DFT results

Q: What does HSE06 give for Cs2TaF7 [C2/c]?
A: The computed direct band gap is 7.73 eV, the computed SOC-corrected band gap is 7.68 eV and the computed direct band gap with SOC is 7.68 eV.

Q: What does r²SCAN give for Hf2Ni3Al5 [Cmc21]?
A: The modulus of elasticity in shear is 74 GPa and the modulus of elasticity is 190 GPa.